First-principles data

Task: estimate the r2SCAN+D3(BJ) result for monoclinic C2N4O4Te3 (C2/c).
Answer: average distance from the Te site to its 2 nearest neighbors 1.972 Å